Computed values

YbTaH₇ in No. 11 was studied in r2SCAN, where its 5d orbital population per Yb atom (occupied states) equals 1.5, its occupied Yb 5d band centre relative to EF equals -5.27 eV, its 4f orbital population per Yb atom (occupied states) equals 13.8, its 5d orbital population per Ta atom (occupied states) equals 3.9 and its occupied Ta 5d band centre relative to EF equals -4.81 eV.

Within r2SCAN, Y₁₁Co₄In₉ in No. 65 is found to have a 4d orbital population per Y atom (occupied states) of 2.1, an occupied Y 4d band centre relative to EF of -1.99 eV, a 3d orbital population per Co atom (occupied states) of 7.8, an occupied Co 3d band centre relative to EF of -2.26 eV, a 5s orbital population per In atom (occupied states) of 1.1 and an occupied In 5s band centre relative to EF of -5.93 eV.

Within HSE06 with spin–orbit coupling, p-type carriers in CdZnSe₂ in No. 122 is found to have a thermoelectric power at 600 K and a carrier density of 1e+18 cm⁻³ of 600 μV K⁻¹, a thermoelectric power at 600 K and a carrier density of 1e+19 cm⁻³ of 403 μV K⁻¹, a thermoelectric power at 600 K and a carrier density of 1e+20 cm⁻³ of 216 μV K⁻¹ and a thermoelectric power at 600 K and a carrier density of 1e+21 cm⁻³ of 87 μV K⁻¹.

Within r2SCAN, Ca₂PdZn₅ in No. 63 is found to have a worst-axis ρ0λ of 19.9 ×10⁻¹⁶ Ω m².

LaAlSb₂S₆ in No. 160 was studied in MS1, where its effective mass of electrons equals 0.40 m₀.

Sb₄S₃ in No. 166 was studied in rev-vdW-DF2, where its DOS within ~0.4 eV of EF equals 0.128 states/eV per atom.

Within r2SCAN, TaNb₂Mo₃ in No. 123 is found to have a formation enthalpy of -0.16 eV per atom.

Within rVV10+SOC, Zr₃S₂Se₄ in No. 164 (+1% (0001) biaxial strain) is found to have a lowest zone-center optical phonon frequency (negative if imaginary) of 21.30 cm⁻¹.

Within r2SCAN, Sr2CaMg3 in P4/mmm is found to have a worst-axis ρ0λ of 14.5 ×10⁻¹⁶ Ω m².

P-type carriers in NaBe₄SbO₇ in No. 186 was studied in r²SCAN with spin–orbit coupling, where its thermoelectric power at 900 K and a carrier density of 1e+18 cm⁻³ equals 854 μV K⁻¹, its thermoelectric power at 900 K and a carrier density of 1e+19 cm⁻³ equals 656 μV K⁻¹, its thermoelectric power at 900 K and a carrier density of 1e+20 cm⁻³ equals 457 μV K⁻¹ and its thermoelectric power at 900 K and a carrier density of 1e+21 cm⁻³ equals 259 μV K⁻¹.

FeCoIrGa in No. 216 was studied in r2SCAN, where its free-carrier plasma frequency equals 5.28 eV, its rms band velocity at the Fermi level equals 9.09 ×10⁵ m/s, its ρ0λ product equals 16.8 ×10⁻¹⁶ Ω m² and its degree of spin polarization of the current equals 100 %.

Within r2SCAN, PtAs in No. 164 is found to have a G-modulus of 33.4 GPa, a Young's modulus E of 92.5 GPa, a Poisson's ratio (μ) of 0.38, a D_calc of 11.6 g/cm^3, a bulk modulus of 131 GPa and a universal anisotropy of 1.3.

Within r2SCAN, BaBi₂O₆ in No. 162 (at T = 300 K) is found to have a third-order force as a percentage of the second-order force for classical thermal displacements of 15, a four-phonon percentage of the total scattering rate of heat-carrying phonons of 7 and a coherences' conductivity κC as a percentage of total lattice thermal conductivity of 3.

TiC₂ (101̄) in No. 15 was studied in r2SCAN, where its E_vac − EF equals 3.66 eV.

Within r2SCAN, Bi₂Cu₂O₂TeS (100) in No. 99 (top layer BiCuOS, then BiCuOTe, from the bulk band edges) is found to have a surface ionization potential of 4.10 eV.

ScAu₂In in No. 225 was studied in r2SCAN, where its ⟨q_Bader⟩(Sc) equals 1.65 e, its ⟨q_Bader⟩(Au) equals -1.10 e and its ⟨q_Bader⟩(In) equals 0.54 e.